First-principles data

LaScO3/PbSnO3 on LaScO3(001) by a dielectric-dependent hybrid with spin–orbit coupling (remark: this method failed a lab check: barrier for electrons) -> conduction band offset ΔEc (positive if lower in LaScO₃) -2.502 eV
Fe4(C2O4)(PO4)2·2H2O in P21/c by HSE06 hybrid DFT -> calculated direct band gap 2.90 eV